Simulation summary

formula; symmetry; theory; unit cell volume (16 atoms) [Å³]
Sc2Zr3Si3; P63/mcm; DFT (PBEsol); 297.1